DFT results

SrBaTi$_2$N$_4$ [P4mm, #99]
functional: SevenNet-l3i5 (machine-learned potential)
unit-cell volume: 124.3 Å³
number of formula units Z: 1

GeHf6C6Sn [R3m]
functional: PBEsol
unit-cell volume (hexagonal axes): 703.3 Å³
number of atoms in the cell: 42
volume per atom: 16.74 Å³

TbPdTl [P-62m, #189]
functional: BEEF-vdW
unit-cell volume: 208.9 Å³
number of formula units Z: 3

TaMnCo$_2$ [P4/mmm, #123]
functional: r²SCAN
unit-cell volume (Z = 1): 53.08 Å³

YFe4Ge2 [P42/mnm]
functional: PBEsol
unit-cell volume (14 atoms): 190.2 Å³

Ca$_2$Mg$_2$Au$_4$AlGa [C222, #21]
functional: PBEsol
unit-cell volume: 415.9 Å³
number of formula units Z: 2

zirconium(IV) sulfide [P-3m1, #164]
functional: LDA
unit-cell volume: 63.25 Å³
number of atoms in the cell: 3

Rb$_2$SrIn [P4/mmm, #123]
functional: r²SCAN
unit-cell volume: 228.2 Å³
number of atoms in the cell: 4

Co2Pd2PtMn4 [C2/m]
functional: PBEsol
unit-cell volume (18 atoms): 234.5 Å³

GeSiO$_4$ [F-43m, #216]
functional: PET-OMat-S (machine-learned potential)
unit-cell volume: 460.1 Å³
number of formula units Z: 4
volume per atom: 19.17 Å³

IrSbS [Pca21]
functional: r²SCAN
unit-cell volume: 224.1 Å³
number of atoms in the cell: 12
volume per atom: 18.68 Å³

ZrNb$_2$O$_7$ [Pa-3, #205]
functional: HSE06
unit-cell volume: 786.0 Å³
number of formula units Z: 4

ordered Hf$_{0.5}$Ti$_{0.5}$Si [Cmmm, #65]
functional: r²SCAN
unit-cell volume: 127.6 Å³
number of atoms in the cell: 8

Fr$_2$NpO$_2$Br$_4$ [P2$_1$/c, #14]
functional: r2SCAN+U
unit-cell volume: 644.6 Å³
number of formula units Z: 2

Mg$_6$N$_2$PSb [P4/mmm, #123]
functional: PBEsol
unit-cell volume (10 atoms): 153.2 Å³

AuSn [Immm, #71]
functional: PET-OMat-S (machine-learned potential)
unit-cell volume: 94.95 Å³
number of formula units Z: 2

Pt3NiGeSi3 [Pm]
functional: r²SCAN
unit-cell volume (Z = 1): 117.2 Å³

Nb$_6$WSi [Pm-3, #200]
functional: PBEsol
unit-cell volume: 134.0 Å³
number of formula units Z: 1

double perovskite Ca$_2$FeOsO$_6$
functional: r2SCAN+U
unit-cell volume: 227.6 Å³
number of atoms in the cell: 20
volume per atom: 11.38 Å³

magnesium selenide [R3m, #160]
functional: r²SCAN
unit-cell volume (hexagonal axes, 18 atoms): 471.3 Å³

InSbSeTe$_2$ [R3m, #160]
functional: PET-OMat-S+D3(BJ) (machine-learned potential)
unit-cell volume (hexagonal axes, 15 atoms): 436.5 Å³

copper germanate [P2$_1$/c, #14]
functional: r2SCAN+D3(BJ)
unit-cell volume: 202.3 Å³
number of atoms in the cell: 20

Zr$_2$Cu$_3$Al [Fmmm, #69]
functional: r²SCAN
unit-cell volume: 757.0 Å³
number of formula units Z: 8

Ti3Mo5 [C2/m]
functional: r²SCAN
unit-cell volume: 251.6 Å³
number of atoms in the cell: 16

Cu$_2$TlSe$_2$O$_{10}$ [C2/m, #12]
functional: SevenNet-0 (machine-learned potential)
remark: doubtful: it relaxed to a cell whose proportions differ from the given one's by over 8%
unit-cell volume: 510.5 Å³
number of atoms in the cell: 30

La2Rh5Cu2Sb [P4/mbm]
functional: r²SCAN
unit-cell volume: 346.4 Å³
number of formula units Z: 2

Ra$_2$SmReO$_6$ [Fm-3m, #225]
functional: r²SCAN
unit-cell volume: 626.8 Å³
number of formula units Z: 4
volume per atom: 15.67 Å³

Mn$_3$Al$_4$ [Immm, #71]
functional: r²SCAN
unit-cell volume: 201.7 Å³
number of formula units Z: 2

Ca$_2$AsH [P4/nmm, #129]
functional: PBEsol
unit-cell volume (8 atoms): 154.6 Å³

half-Heusler ScNiSb [F-43m, #216]
functional: rev-vdW-DF2
unit-cell volume: 224.8 Å³
number of atoms in the cell: 12

lanthanum sulfide bromide [P2$_1$/c, #14]
functional: r2SCAN+rVV10
unit-cell volume: 352.8 Å³
number of atoms in the cell: 12

RbDySe$_2$ [R-3m, #166]
functional: r2SCAN+rVV10
unit-cell volume (hexagonal axes, Z = 3): 359.5 Å³